Within HSE06, the (1 0 0) facet of cubic Mg6 O8 Zr1 (space group Fm-3m) (Mg2ZrO4-terminated, with O beneath, from the bulk band edges) is found to have a surface electron affinity of -0.25 eV.